compound, space group, method, result
Ni2SbAs, Pmmn, r²SCAN, unit cell volume 124.8 Å³; number of formula units Z 2
AlNi4, "I4/m, tetragonal", r²SCAN+rVV10, unit cell volume 108.2 Å³; number of atoms in the cell 10
G-phase Al16Co7Ti6, -, GGA-PBE, unit cell volume (116 atoms) 1631 Å³
Ac2SiSe, "I41/amd, tetragonal", r²SCAN, volume of the unit cell (Z = 4) 535.4 Å³
Ga3Lu, "Pm-3m, cubic", r²SCAN, unit-cell volume (Z = 1) 72.16 Å³; volume per atom 18.04 Å³
Fe2CoAs2P4, P-1, r²SCAN, unit cell volume 242.6 Å³; number of formula units Z 2
PbCdSnTe3, Imm2, MACE-MPA-0 (machine-learned potential), volume of the conventional unit cell (Z = 2) 387.1 Å³; volume per atom 32.26 Å³
VAgK2S4, "Fddd, orthorhombic", r²SCAN+rVV10, unit cell volume 1620 Å³; number of atoms in the cell 64